First-principles data

Within DFT-PBEsol, monoclinic RuNi3Si4 in Pm is found to have a unit cell volume (8 atoms) of 97.70 Å³. Within MS-PBEl, tetragonal Ca2ScO3F in P4/nmm is found to have a cell volume V (Z = 2) of 201.3 Å³. Within rSCAN, tetragonal GaAl2P2Sb in I-4m2 is found to have a volume of the conventional unit cell (Z = 2) of 277.6 Å³. Within DFT (r2SCAN), Cd2SSe in Fddd is found to have a unit-cell volume of 694.3 Å³, a number of formula units Z of 8 and a volume per atom of 21.70 Å³.